Nb6MnFe (I4/mmm) by r²SCAN -> resistivity × MFP, worst axis 17.4 ×10⁻¹⁶ Ω m²
Ca2Zn2SeS3 (C2) by BEEF-vdW -> hole conductivity effective mass (directional harmonic mean) 0.873 m_0